Compound; Symmetry; Functional; Resistivity times mean free path along worst axis [×10⁻¹⁶ Ω m²]
orthorhombic Ba₂Au₅Ga₄; Fmmm; r²SCAN; 24.5
monoclinic Y₄Ni₄Ga; C2/m; r²SCAN; 25.5